First-principles data

tetragonal CoNi3Te4O4 [I4mm, no. 107]
functional: PBEsol
mean atomic volume: 17.5 Å³/atom

monoclinic AuAsOS [P21, no. 4], N_O, site 2a at 0.3 0.63 0.62
functional: r2SCAN with HSE06 band edges
remark: further charges may be stable
(−1/0) thermodynamic transition level above the valence band edge: 1.02 eV
(−1/0) thermodynamic transition level below the conduction band edge: 1.85 eV

rhombohedral KSn4(PO4)3 [R3c, no. 161]
functional: r²SCAN
F_vib(50 K): 78 meV per atom
F_vib(100 K): 75 meV per atom
F_vib(200 K): 62 meV per atom
F_vib(298 K): 42 meV per atom
F_vib(600 K): -52 meV per atom
F_vib(1000 K): -230 meV per atom

monoclinic Sr6TeSe2S3 [C2/m, no. 12], at 600 K
functional: r2SCAN+rVV10
κ_lat (a axis): 2.5 W m⁻¹ K⁻¹
κ_lat (b axis): 2.6 W m⁻¹ K⁻¹
c-axis phonon thermal conductivity kph: 2.3 W m⁻¹ K⁻¹

orthorhombic MnGaSe3 [Pnma, no. 62], at 600 K
functional: r²SCAN
cubic anharmonic force as a percentage of the harmonic force at classical thermal displacements: 29
four-phonon percentage of the total scattering rate of heat-carrying phonons: 13
wave-like tunneling share of κL in percent: 16

tantalum arsenide (101) (I41md)/cesium dichloroiodide (11-20) (R-3m) stack
functional: r2SCAN+rVV10 with HSE06 band edges
remark: this method failed a lab check: a barrier's change between two metals on one substrate
electron injection barrier: 1.20 eV
hole injection barrier: 2.01 eV

orthorhombic Li3AlBi2 [Ibam, no. 72]
functional: r²SCAN
hull distance: 0.0 meV per atom
crystal binding energy relative to isolated atoms: 2.57 eV/atom
volumetric mass density: 5.54 g/cc
E_form (SOC): -0.398 eV/atom

monoclinic BaPdNpTe3 [P21/m, no. 11]
functional: r2SCAN+rVV10
mean atomic volume: 33.6 Å³/atom